Computed values

r2SCAN0 gives LiTi2O4 spinel a Ti spin magnetic moment ms of 0.66 Bohr magnetons.